First-principles data

Crystal  Space group  Case  Functional  Remark  Result
Ti3VC2Sb2  P3m1  -  DFT-r2SCAN  -  bulk modulus B 153 GPa
Cmcm Nb2B3(010) on P21 Te2O5(001)  -  -  r2SCAN+rVV10  this method failed a lab check: work of separation  separation work 2.86 J m-2
alpha-thorium(IV) chloride  -  holes  r2SCAN + spin-orbit coupling  -  highest power factor normalised by the relaxation time at 300 K 4.7 ×10¹⁰ W/(m K² s); highest power factor normalised by the relaxation time at 600 K 12 ×10¹⁰ W/(m K² s); highest power factor normalised by the relaxation time at 900 K 20 ×10¹⁰ W/(m K² s)
Te2SO7  No. 31  T/K = 300  r2SCAN+rVV10  -  a-axis lattice thermal conductivity 1.6 W m-1 K-1; κL along b 1.5 W m-1 K-1; lattice thermal conductivity κl in the c direction 2.1 W m-1 K-1
Sc2Pt3In  P-3m1  -  DFT-r2SCAN  -  ε2^inter(3 eV) 6.5; ε2^inter(5 eV) 12
VNp2K2S6  No. 12  -  r2SCAN+rVV10  -  convex hull distance ΔE_hull 46 meV per atom; crystal binding energy relative to isolated atoms 4.89 eV per atom; D_calc 4.59 g cm⁻³; E_form (SOC) -1.695 eV per atom
Ti2GaN (0001)/CdAs2 (100)  -  -  r2SCAN+rVV10  -  shortest interfacial contact distance 2.50 angstrom; interface dipole potential 1.48 eV
TaZr2HfN4  No. 10  -  DFT-r2SCAN  -  stiffness coefficient c44 207 GPa; stiffness coefficient c55 205 GPa; stiffness coefficient c66 161 GPa; stiffness coefficient c15 -61.1 GPa; stiffness coefficient c25 61.2 GPa; stiffness coefficient c35 0.7 GPa
WO3 (tungsten(VI) oxide)  No. 19  -  DFT-r2SCAN  signs depend on the cell's orientation  second-harmonic generation coefficient d14 -0.29 pm/V
Y2CaTe2Se2  No. 10  -  r2SCAN+rVV10  -  convex hull distance ΔE_hull 23 meV per atom; crystal binding energy relative to isolated atoms 5.02 eV per atom; D_calc 4.79 g cm⁻³; E_form (SOC) -1.967 eV per atom
GaCu4Ca2Ge3  No. 115  -  DFT-r2SCAN  -  CIELAB lightness L* 82; CIELAB red-green coordinate a* -4; yellowness (b*) 25; CIE 1976 a,b chroma 25
Pt3NiSr2Ge4  No. 115  -  DFT-r2SCAN  -  Ni quadrupolar coupling constant CQ (absolute value) 1.52 MHz; highest nuclear quadrupole resonance frequency of nickel 0.759 MHz
CrNa4SbO6  No. 5  -  DFT-HSE06  -  maximum absolute site-projected moment within Cr spheres 2.51 μ_B
C18H8N4O2  No. 12  external pressure of 4 GPa  DFT-r2SCAN  -  computed band gap 1.40 eV
Sn2Pb2SSe3  No. 25  uniaxial strain ∥ [010]: +1.5%, transverse dimensions constant  DFT-PBEsol  -  lowest zone-center optical phonon frequency (negative if imaginary) -98.38 cm⁻¹
Rb2TeSe2  No. 36  -  r2SCAN+rVV10  -  Ps 34.5 μC/cm2; barrier height for polarisation switching, upper bound 33.7 meV per atom; upper limit on the depth of the polar energy well 33.7 meV per atom; upper limit of the intrinsic coercive field 8.2 MV/cm; nonpolar reference energy per atom above the polar state 33.7 meV per atom